DFT results

Sn4CdS5 (space group I-4m2) was studied in SevenNet-0 (machine-learned potential), where its cell volume V (Z = 2) equals 645.4 Å³.
Within DFT (r2SCAN), Gd(CN2)F (space group Cmcm) is found to have a cell volume V of 241.2 Å³, a number of formula units Z of 4 and a volume per atom of 12.06 Å³.
C14N2H6SeS (space group P1) was studied in rVV10, where its cell volume (24 atoms) equals 272.3 Å³.
Within r2SCAN+rVV10, Li4TiS4 (space group I-42m) is found to have a volume of the unit cell (18 atoms) of 362.2 Å³ and a volume per atom of 20.12 Å³.
Within DFT (r2SCAN), Th2SnPo (space group R-3m) is found to have a unit cell volume (hexagonal axes, Z = 3) of 408.4 Å³ and a volume per atom of 34.03 Å³.
Within DFT (r2SCAN), CsCl-type caesium auride is found to have a cell volume of 78.39 Å³ and a number of formula units Z of 1.
Within DFT (r2SCAN), antiferrodistortive strontium titanium trioxide is found to have a conventional cell volume of 239.5 Å³ and a number of formula units Z of 4.
Within DFT (r2SCAN), Ba3CuZn3 (space group C2/m) is found to have a unit cell volume of 861.3 Å³ and a number of formula units Z of 4.
Ag2NiTeO6 (space group Imma) was studied in r2SCAN+U, where its volume of the conventional unit cell equals 498.4 Å³ and its number of atoms in the cell equals 40.
Within hybrid DFT (HSE06), Sc2O (space group P4/nmm) is found to have a unit-cell volume of 91.17 Å³ and a number of atoms in the cell of 6.
Within AM05, HfScN2 (space group P4/mmm) is found to have a unit cell volume of 44.64 Å³, a number of formula units Z of 1 and a volume per atom of 11.16 Å³.
Within DFT (r2SCAN), Rh2NiAl3 (space group P2/m) is found to have a cell volume (6 atoms) of 76.95 Å³.